1. tetragonal FeRuAl₂ (P4/mmm, No. 123): r²SCAN L* 80, CIELAB red-green coordinate a* 2, CIELAB yellow-blue coordinate b* 8, C* 8
2. HgZnTe2 (P-4m2), N on Te's site, in the growth that favours it most: r²SCAN+rVV10 with HSE06 band edges energy of defect formation with the Fermi level at the gap centre 3.22 eV
3. NbCo2B4 (Immm): r²SCAN nearest-neighbour B–B distance 1.79 Å, Co–B nearest-neighbor distance 1.99 Å, Nb–B nearest-neighbor distance 2.37 Å
4. PdTe₂ contact to 1L MoSi₂N₄: r²SCAN+rVV10 with HSE06 band edges (remark: this method failed a lab check: a barrier's change between two contacts, against spectra) n-SBH 1.092 eV, p-SBH 1.285 eV
5. hexagonal Sm₃CoGaS₇ (P6₃, No. 173): r²SCAN Ga NQCC (absolute value) 1.12 MHz, highest nuclear quadrupole resonance frequency of gallium 0.564 MHz
6. monoclinic NpTaO₅ (C2/c, No. 15): r²SCAN convex hull distance ΔE_hull 19 meV/atom, cohesion energy 7.00 eV atom⁻¹, theoretical density 8.49 g/cm³, formation energy with SOC -3.227 eV atom⁻¹
7. monoclinic ZnGeAsP (Cc, No. 9): r²SCAN (remark: signs depend on the cell's orientation) SHG tensor component d32 128 pm/V, SHG tensor component d31 -127 pm/V, SHG tensor component d11 28.0 pm/V, SHG tensor component d12 -3.96 pm/V, SHG tensor component d33 1.30 pm/V, SHG tensor component d13 0.68 pm/V
8. RbInBr6 (P1): r²SCAN+rVV10 electron effective mass at 26° from [101̄] 0.37 m_0, electron effective mass at 14° from [11̄0] 33 m_0
9. Eu/InAlP₂(110): r²SCAN with HSE06 band edges (remark: this method failed a lab check: a barrier's change between two contacts on one III–V crystal; this method failed a lab check: a barrier's change between two nitrides or other such compounds on Si or Ge) n-SBH 0.74 eV, p-SBH 1.49 eV
10. hexagonal Hf₃AuC₂ (P6₃/mmc, No. 194): r²SCAN density of states at the Fermi level with spin-orbit coupling 0.53 per eV per atom
11. tetragonal FeRu₄Al₅ (P4/mmm, No. 123): r²SCAN average net Bader charge per Fe atom -0.94 e, average net Bader charge per Ru atom -2.22 e, average net Bader charge per Al atom 1.97 e
12. a-Zr₁₉.₁Nb₁₂.₂O₆₈.₇: r²SCAN+rVV10 (remark: a learned potential made the glass) electronic dielectric constant ε_el 4.87, static dielectric constant 25.7